First-principles data

At the G0W0 from r2SCAN level, InGe2Te4 (R-3m) (start: r²SCAN) shows a G0W0 quasiparticle lifetime of electrons 2 eV above the Fermi level of 13.9 fs, a G0W0 electron inelastic mean free path at 2 eV of 5.6 nm, a τh at 2 eV (G₀W₀) of 4.7 fs, a G0W0 hole inelastic mean free path at 2 eV of 2.7 nm and a G0W0 electron inelastic mean free path at 5 eV of 1.4 nm.
At the G0W0 from r2SCAN level, MgHf₃S₆ (C2/m, No. 12) (start: r²SCAN) shows a G0W0 quasiparticle lifetime of electrons 2 eV above the Fermi level of 2.5 fs, a G0W0 electron inelastic mean free path at 2 eV of 0.7 nm and a G0W0 electron inelastic mean free path at 5 eV of 0.7 nm.